First-principles data

formula; space group; method; remark; M_tot [μB per formula unit]
FeLiSiO4; #20; r2SCAN; -; 0.00
MnTi4Te4; #87; PBEsol; another spin order may be lower; 1.58
Ga2Pu; #191; PBEsol+SOC; -; 4.93
IrBaF6; #166; revTPSS; -; 1.00